Calculated properties

full-Heusler GaTaFe2
functional: DFT-r2SCAN
electronic DOS at the Fermi energy: 0.40 per eV per atom

PaSc2Tl3S6 (C2/m)
functional: r2SCAN+rVV10
electronic DOS at the Fermi energy: 0.36 per eV per atom